compound  symmetry  case  theory  harmonic heat capacity at 298 K by a learned potential [J/(mol K)]
Re3SnAs6  R-3m  element: Sn  a learned potential, harmonic, at constant volume, on a structure that the potential relaxed and DFT didn't  232